formula & symmetry & method & result \\
\hline
bismuth tellurobromide & P3m1, #156 & optB86b-vdW & cell volume 104.6 Å³; number of formula units Z 1; volume per atom 34.87 Å³ \\
V$_3$Re$_2$WP$_6$ & P$\bar{3}$1m, #162 & r2SCAN meta-GGA & unit cell volume (Z = 1) 163.2 Å³; volume per atom 13.60 Å³ \\
phosphorus triiodide & P6$_3$cm, #185 & r²SCAN+rVV10 & volume of the conventional unit cell (8 atoms) 316.4 Å³ \\
GaIn$_3$As$_2$BiSb & Cm, #8 & WC & cell volume (16 atoms) 498.7 Å³; volume per atom 31.17 Å³ \\
RbNiTc$_2$O$_8$ & C2/m, #12 & r²SCAN+U & cell volume (Z = 2) 404.6 Å³ \\
C11b niobium disilicide & - & DFT (PBEsol) & unit cell volume 86.98 Å³; number of formula units Z 2; volume per atom 14.50 Å³ \\
NaAu$_2$Ga & Pnma, #62 & r2SCAN meta-GGA & conventional cell volume (Z = 4) 311.7 Å³ \\
ReMoO6 & P4/mmm & DFT (PBE) & cell volume 109.3 Å³; number of atoms in the cell 8 \\
Sc$_4$Mn$_2$Zn$_3$C$_3$ & C2/c, #15 & r2SCAN meta-GGA & unit cell volume 702.7 Å³; number of formula units Z 4; volume per atom 14.64 Å³ \\
Lu$_2$MnVO$_6$ & P2$_1$/c, #14 & r²SCAN+U & cell volume V (Z = 2) 222.8 Å³ \\
La$_3$Sc$_5$O$_{12}$ & Pm, #6 & HSE06 hybrid DFT & cell volume V 256.2 Å³; number of formula units Z 1 \\
MgIr$_2$Si & Fm$\bar{3}$m, #225 & DFT (PBEsol) & conventional cell volume 213.2 Å³; number of atoms in the cell 16; volume per atom 13.32 Å³ \\